Computed values

formula	functional	remark	result
amorphous Ge19Te81	r2SCAN+rVV10	a learned potential made the glass	harmonic heat capacity (100 K) 0.174 J/(g K); harmonic heat capacity (150 K) 0.193 J/(g K); harmonic heat capacity (200 K) 0.201 J/(g K); harmonic heat capacity (250 K) 0.205 J/(g K); harmonic heat capacity (300 K) 0.207 J/(g K); harmonic heat capacity (400 K) 0.210 J/(g K)
a-Sn0.59Al0.25Ga0.16O1.795	r2SCAN+rVV10	a learned potential made the glass	harmonic heat capacity (500 K) 0.524 J/(g K); harmonic heat capacity (600 K) 0.544 J/(g K)
a-Si0.8Ge0.12P0.08O2.04	r2SCAN+rVV10	a learned potential made the glass; the cells have voids	harmonic heat capacity (100 K) 0.254 J/(g K); harmonic heat capacity (150 K) 0.393 J/(g K); harmonic heat capacity (200 K) 0.509 J/(g K); harmonic heat capacity (250 K) 0.606 J/(g K); harmonic heat capacity (300 K) 0.688 J/(g K); harmonic heat capacity (400 K) 0.814 J/(g K)
amorphous C81H19 at 2.819 g/cm³	r2SCAN+rVV10	a learned potential made the glass; the glass is under strong stress	harmonic heat capacity (100 K) 0.0700 J/(g K); harmonic heat capacity (150 K) 0.188 J/(g K); harmonic heat capacity (200 K) 0.343 J/(g K); harmonic heat capacity (250 K) 0.517 J/(g K); harmonic heat capacity (300 K) 0.697 J/(g K); harmonic heat capacity (400 K) 1.04 J/(g K)
amorphous Zn49Sn29Al12Ga10 oxide	r2SCAN+rVV10	a learned potential made the glass	harmonic heat capacity (500 K) 0.539 J/(g K); harmonic heat capacity (600 K) 0.557 J/(g K)
a-Ge16Sb16Se68	r2SCAN+rVV10	a learned potential made the glass	harmonic heat capacity (100 K) 0.208 J/(g K); harmonic heat capacity (150 K) 0.246 J/(g K); harmonic heat capacity (200 K) 0.264 J/(g K); harmonic heat capacity (250 K) 0.274 J/(g K); harmonic heat capacity (300 K) 0.280 J/(g K); harmonic heat capacity (400 K) 0.286 J/(g K)
amorphous Si39Se50Te11	r2SCAN+rVV10	a learned potential made the glass	harmonic heat capacity (100 K) 0.214 J/(g K); harmonic heat capacity (150 K) 0.269 J/(g K); harmonic heat capacity (200 K) 0.305 J/(g K); harmonic heat capacity (250 K) 0.328 J/(g K); harmonic heat capacity (300 K) 0.343 J/(g K); harmonic heat capacity (400 K) 0.360 J/(g K)
amorphous Al56Si44 oxynitride with 50% N	r2SCAN+rVV10	a learned potential made the glass	harmonic heat capacity (500 K) 0.987 J/(g K); harmonic heat capacity (600 K) 1.05 J/(g K)
a-Hf0.63Zr0.27Y0.1O1.95	r2SCAN+rVV10	a learned potential made the glass	harmonic heat capacity (100 K) 0.132 J/(g K); harmonic heat capacity (150 K) 0.198 J/(g K); harmonic heat capacity (200 K) 0.250 J/(g K); harmonic heat capacity (250 K) 0.289 J/(g K); harmonic heat capacity (300 K) 0.317 J/(g K); harmonic heat capacity (400 K) 0.352 J/(g K)
a-Ti0.62Nb0.24La0.14O2.05	r2SCAN+rVV10	a learned potential made the glass	harmonic heat capacity (500 K) 0.645 J/(g K); harmonic heat capacity (600 K) 0.668 J/(g K)
amorphous Co81B10P9	DFT (r2SCAN)	a learned potential made the glass	harmonic heat capacity (100 K) 0.231 J/(g K); harmonic heat capacity (150 K) 0.322 J/(g K); harmonic heat capacity (200 K) 0.374 J/(g K); harmonic heat capacity (250 K) 0.406 J/(g K); harmonic heat capacity (300 K) 0.426 J/(g K); harmonic heat capacity (400 K) 0.449 J/(g K)
a-S9Sb11Se11Te69	r2SCAN+rVV10	a learned potential made the glass	harmonic heat capacity (100 K) 0.180 J/(g K); harmonic heat capacity (150 K) 0.199 J/(g K); harmonic heat capacity (200 K) 0.208 J/(g K); harmonic heat capacity (250 K) 0.212 J/(g K); harmonic heat capacity (300 K) 0.215 J/(g K); harmonic heat capacity (400 K) 0.217 J/(g K)